Computed values

| Crystal | Symmetry | Theory | Magnetic moment [μB/formula unit] |
|---|---|---|---|
| tetragonal La3V2N6 | I4/mmm | r²SCAN | 0.00 |